DFT results

r²SCAN run on ThB12 [Fm-3m, No. 225] finished: volume of the unit cell = 438.9 Å³, number of atoms in the cell = 52